Calculations on monoclinic W2O5I2 [C2/c] with the Wannier-Mott model (on r2SCAN's masses and permittivity) (remark: by the Wannier-Mott model) yield a computed exciton binding energy Eb accounted for in the optical band gap of 0.04 eV.